Calculated properties

Fe$_2$S$_3$N (space group Pm, #6) was studied in AM05 (remark: another spin order may be lower), where its magnetic moment equals 0.81 μB/formula unit.